First-principles data

According to r2SCAN meta-GGA, TlZrF5 in P21/c, #14 has a thallium electric field gradient (Vzz) of -5.50 ×10²¹ V/m², an EFG asymmetry parameter η at the Tl site of 0.53, a zirconium electric field gradient (Vzz) of -7.76 ×10²¹ V/m², an EFG asymmetry parameter η at the Zr site of 0.27, an unsigned quadrupole coupling constant (QCC) of Zr of 33.0 MHz and a highest pure quadrupole resonance frequency of zirconium of 9.77 MHz.

At the HSE06 + SOC level, BaCaMgP2 in Cmc21, #36 shows an undoped Seebeck coefficient at 900 K of -233 uV/K.

According to r2SCAN shifted to the HSE06 gap, KCr3Se3 in P63/m, #176 has a n(0) of 2.75, a clamped-ion dielectric permittivity ε(∞) of 7.55, a real part of the complex refractive index at 589 nm of 2.54, a birefringence Δn at long wavelengths of 0.427, a 589 nm birefringence of 0.466 and an energy at which direct absorption first reaches 1 per micrometre of 1.66 eV.

At the r2SCAN+U level, RbFeRu2O8 in C2/m, #12 shows a ΔEf of -1.26 eV atom⁻¹.

At the r2SCAN+rVV10 level, Cs3SrSn2Cl9 in P-3m1, #164 shows an E_hull of 43 meV atom⁻¹, a cohesive energy of 3.55 eV atom⁻¹, a density of 3.34 g cm⁻³ and a ΔEf with SOC of -2.006 eV atom⁻¹.

At the HSE06 hybrid DFT level, NaSr3SbO6 in R-3c, #167 shows a calculated band-gap energy of 4.82 eV.

At the HSE06 hybrid DFT level, KCrOsO6 in P312, #149 shows a calculated band-gap energy of 1.22 eV.

According to r2SCAN + SOC, holes in ordered AgGa0.5Al0.5Se2 in I-4, #82 has a Seebeck coefficient at 300 K and a carrier concentration of 1e+18 cm⁻³ of 490 uV/K, a Seebeck coefficient at 300 K and a carrier concentration of 1e+19 cm⁻³ of 301 uV/K, a Seebeck coefficient at 300 K and a carrier concentration of 1e+20 cm⁻³ of 161 uV/K and a Seebeck coefficient at 300 K and a carrier concentration of 1e+21 cm⁻³ of 86 uV/K.